Calculated properties

Formula, Space group, System, Theory, Result
Sr4P2Se, Fd-3m, at 300 K, r²SCAN+rVV10, "phonon thermal conductivity (κph) 3.4 W/(m K); lattice thermal conductivity without isotope scattering 3.4 W/(m K); polycrystalline lattice thermal conductivity (100 nm grain size) 2.2 W/(m K); lattice thermal diffusivity (D_lat) 3.1 mm²/s; isochoric heat capacity Cv 1.08 MJ/(m³ K); anharmonic linewidth/frequency (heat-capacity-weighted, %) 1.3"
Mg2MnSbO6, P1, at 300 K, r²SCAN+U, phononic part of the thermal conductivity for heat flow along the crystallographic a axis 12 W/(m K); lattice thermal conductivity along the b axis 11 W/(m K); phonon thermal conductivity parallel to c 13 W/(m K)
OsPS, P2_1/c, at 600 K, r²SCAN, phononic part of the thermal conductivity for heat flow along the crystallographic a axis 18 W/(m K); lattice thermal conductivity along the b axis 17 W/(m K); phonon thermal conductivity parallel to c 20 W/(m K)
TlPt2Se3, P-3m1, at 300 K, r²SCAN, "phonon thermal conductivity (κph) 2.7 W/(m K); lattice thermal conductivity without isotope scattering 2.9 W/(m K); polycrystalline lattice thermal conductivity (100 nm grain size) 1.8 W/(m K); lattice thermal diffusivity (D_lat) 1.7 mm²/s; isochoric heat capacity Cv 1.64 MJ/(m³ K); anharmonic linewidth/frequency (heat-capacity-weighted, %) 1.3"
CaMg2N2, P-3m1, at 300 K, r²SCAN, "phonon thermal conductivity (κph) 15 W/(m K); lattice thermal conductivity without isotope scattering 16 W/(m K); polycrystalline lattice thermal conductivity (100 nm grain size) 10 W/(m K); lattice thermal diffusivity (D_lat) 6.1 mm²/s; isochoric heat capacity Cv 2.48 MJ/(m³ K); anharmonic linewidth/frequency (heat-capacity-weighted, %) 1.6"
Ge2ON2, Cmc2_1, at 600 K, r²SCAN, phononic part of the thermal conductivity for heat flow along the crystallographic a axis 14 W/(m K); lattice thermal conductivity along the b axis 20 W/(m K); phonon thermal conductivity parallel to c 22 W/(m K)
Ba3LaIrO6, R-3c, at 300 K, r²SCAN, "phonon thermal conductivity (κph) 4.2 W/(m K); lattice thermal conductivity without isotope scattering 4.2 W/(m K); polycrystalline lattice thermal conductivity (100 nm grain size) 3.0 W/(m K); lattice thermal diffusivity (D_lat) 2.0 mm²/s; isochoric heat capacity Cv 2.13 MJ/(m³ K); anharmonic linewidth/frequency (heat-capacity-weighted, %) 2.1"
FeU2S5, C2/c, at 600 K, r²SCAN, "phonon thermal conductivity (κph) 1.2 W/(m K); lattice thermal conductivity without isotope scattering 1.2 W/(m K); polycrystalline lattice thermal conductivity (100 nm grain size) 1.0 W/(m K); lattice thermal diffusivity (D_lat) 0.63 mm²/s; isochoric heat capacity Cv 1.99 MJ/(m³ K); anharmonic linewidth/frequency (heat-capacity-weighted, %) 5.9"
olivine-type CaYbInS4, -, at 300 K, r²SCAN+rVV10, "phonon thermal conductivity (κph) 3.5 W/(m K); lattice thermal conductivity without isotope scattering 3.5 W/(m K); polycrystalline lattice thermal conductivity (100 nm grain size) 2.0 W/(m K); lattice thermal diffusivity (D_lat) 2.3 mm²/s; isochoric heat capacity Cv 1.51 MJ/(m³ K); anharmonic linewidth/frequency (heat-capacity-weighted, %) 1.6"
Cu2MgO4, I41/a, at 600 K, r²SCAN, phononic part of the thermal conductivity for heat flow along the crystallographic a axis 3.1 W/(m K); lattice thermal conductivity along the b axis 3.1 W/(m K); phonon thermal conductivity parallel to c 3.2 W/(m K)
CdGe2O5, P-1, at 300 K, r²SCAN, phononic part of the thermal conductivity for heat flow along the crystallographic a axis 3.8 W/(m K); lattice thermal conductivity along the b axis 3.5 W/(m K); phonon thermal conductivity parallel to c 3.9 W/(m K)
Mg3WN4, Pmn2_1, at 300 K, r²SCAN, "phonon thermal conductivity (κph) 37 W/(m K); lattice thermal conductivity without isotope scattering 39 W/(m K); polycrystalline lattice thermal conductivity (100 nm grain size) 15 W/(m K); lattice thermal diffusivity (D_lat) 16 mm²/s; isochoric heat capacity Cv 2.27 MJ/(m³ K); anharmonic linewidth/frequency (heat-capacity-weighted, %) 0.65"
Ba2V(BO3)2, C2/m, at 600 K, r²SCAN+U, phononic part of the thermal conductivity for heat flow along the crystallographic a axis 1.9 W/(m K); lattice thermal conductivity along the b axis 1.6 W/(m K); phonon thermal conductivity parallel to c 1.1 W/(m K)
MgP2, Cmce, at 300 K, r²SCAN, phononic part of the thermal conductivity for heat flow along the crystallographic a axis 4.0 W/(m K); lattice thermal conductivity along the b axis 2.9 W/(m K); phonon thermal conductivity parallel to c 3.6 W/(m K)
CaFe3O(PO4)3, P2_1/m, at 600 K, r²SCAN+U, "phonon thermal conductivity (κph) 1.7 W/(m K); lattice thermal conductivity without isotope scattering 1.7 W/(m K); polycrystalline lattice thermal conductivity (100 nm grain size) 1.5 W/(m K); lattice thermal diffusivity (D_lat) 0.55 mm²/s; isochoric heat capacity Cv 3.01 MJ/(m³ K); anharmonic linewidth/frequency (heat-capacity-weighted, %) 6.0"
SrPbGeO4, P2_12_12_1, at 600 K, r²SCAN, "phonon thermal conductivity (κph) 0.97 W/(m K); lattice thermal conductivity without isotope scattering 0.97 W/(m K); polycrystalline lattice thermal conductivity (100 nm grain size) 0.87 W/(m K); lattice thermal diffusivity (D_lat) 0.39 mm²/s; isochoric heat capacity Cv 2.48 MJ/(m³ K); anharmonic linewidth/frequency (heat-capacity-weighted, %) 7.4"
Mg2Sn2AsP3, C2, at 600 K, r²SCAN+rVV10, "phonon thermal conductivity (κph) 6.4 W/(m K); lattice thermal conductivity without isotope scattering 6.5 W/(m K); polycrystalline lattice thermal conductivity (100 nm grain size) 3.3 W/(m K); lattice thermal diffusivity (D_lat) 4.1 mm²/s; isochoric heat capacity Cv 1.58 MJ/(m³ K); anharmonic linewidth/frequency (heat-capacity-weighted, %) 1.9"
LaNiIO6, P312, at 600 K, r²SCAN, phononic part of the thermal conductivity for heat flow along the crystallographic a axis 3.2 W/(m K); lattice thermal conductivity along the b axis 3.2 W/(m K); phonon thermal conductivity parallel to c 3.1 W/(m K)
LiSr3OsO6, R-3c, at 300 K, r²SCAN, phononic part of the thermal conductivity for heat flow along the crystallographic a axis 3.1 W/(m K); lattice thermal conductivity along the b axis 3.1 W/(m K); phonon thermal conductivity parallel to c 3.4 W/(m K)
Mn2Te3O8, C2/c, at 300 K, r²SCAN+U, phononic part of the thermal conductivity for heat flow along the crystallographic a axis 2.1 W/(m K); lattice thermal conductivity along the b axis 1.7 W/(m K); phonon thermal conductivity parallel to c 2.1 W/(m K)
BiNbO4, Pnna, at 300 K, r²SCAN, "phonon thermal conductivity (κph) 2.6 W/(m K); lattice thermal conductivity without isotope scattering 2.6 W/(m K); polycrystalline lattice thermal conductivity (100 nm grain size) 2.3 W/(m K); lattice thermal diffusivity (D_lat) 1.1 mm²/s; isochoric heat capacity Cv 2.34 MJ/(m³ K); anharmonic linewidth/frequency (heat-capacity-weighted, %) 3.2"
BeSnSb2, I-42d, at 600 K, r²SCAN+rVV10, "phonon thermal conductivity (κph) 8.9 W/(m K); lattice thermal conductivity without isotope scattering 9.0 W/(m K); polycrystalline lattice thermal conductivity (100 nm grain size) 3.5 W/(m K); lattice thermal diffusivity (D_lat) 6.1 mm²/s; isochoric heat capacity Cv 1.45 MJ/(m³ K); anharmonic linewidth/frequency (heat-capacity-weighted, %) 1.3"
Ba3Ca3As4P2, P-62m, at 300 K, r²SCAN+rVV10, "phonon thermal conductivity (κph) 1.5 W/(m K); lattice thermal conductivity without isotope scattering 1.5 W/(m K); polycrystalline lattice thermal conductivity (100 nm grain size) 1.0 W/(m K); lattice thermal diffusivity (D_lat) 1.2 mm²/s; isochoric heat capacity Cv 1.31 MJ/(m³ K); anharmonic linewidth/frequency (heat-capacity-weighted, %) 3.6"
Fe2PdO5, C2/c, at 300 K, r²SCAN+U, "phonon thermal conductivity (κph) 10 W/(m K); lattice thermal conductivity without isotope scattering 10 W/(m K); polycrystalline lattice thermal conductivity (100 nm grain size) 6.2 W/(m K); lattice thermal diffusivity (D_lat) 3.5 mm²/s; isochoric heat capacity Cv 2.93 MJ/(m³ K); anharmonic linewidth/frequency (heat-capacity-weighted, %) 1.5"